First-principles data

ZnTi(SO4)3 (R3c, #161) by r²SCAN → formation energy per atom -1.8 eV/atom
RbNaPbCl6 (P312, #149) by r2SCAN+rVV10 → formation energy per atom -1.5 eV/atom